Compound	Space group	Method	Result
SrCaSnPbTe<sub>4</sub>	P2/m	DFT (r2SCAN)	cell volume 278.0 Å³; number of atoms in the cell 8
GaAl<sub>2</sub>BBi<sub>4</sub>	P3m1	PET-OMat-S (machine-learned potential)	conventional cell volume (Z = 1) 244.1 Å³; volume per atom 30.52 Å³
AgIn<sub>5</sub>	I4/mcm	DFT (PBEsol)	volume of the conventional unit cell (Z = 4) 581.2 Å³
Ca<sub>3</sub>Cu<sub>7</sub>ZnAg	R-3m	DFT (PBEsol)	volume of the unit cell (hexagonal axes, Z = 6) 1168 Å³
InBr	Cmcm	DFT (PBE)	cell volume (8 atoms) 273.2 Å³; volume per atom 34.15 Å³
Na3Co4O8	R-3m	DFT (r2SCAN)	conventional cell volume (hexagonal axes) 441.0 Å³; number of formula units Z 3
Cs<sub>2</sub>S<sub>3</sub>	Cmc2<sub>1</sub>	r²SCAN+rVV10	volume of the conventional unit cell (20 atoms) 667.4 Å³
Fe<sub>4</sub>CoPd<sub>6</sub>Pt<sub>7</sub>	Amm2	DFT (r2SCAN)	volume of the conventional unit cell (Z = 2) 518.0 Å³; volume per atom 14.39 Å³
Zr2InC MAX phase	P63/mmc	DFT (PBEsol)	unit cell volume (Z = 2) 143.5 Å³
Mo2ReS3Se3	Cm, no. 8	PBE+D3(BJ)	unit cell volume (18 atoms) 328.3 Å³; volume per atom 18.24 Å³
1T-IrTe<sub>2</sub>	-	rev-vdW-DF2	cell volume 76.09 Å³; number of formula units Z 1; volume per atom 25.36 Å³
HfW<sub>3</sub>S<sub>6</sub>Te<sub>2</sub>	P3m1	rVV10	unit cell volume (12 atoms) 255.1 Å³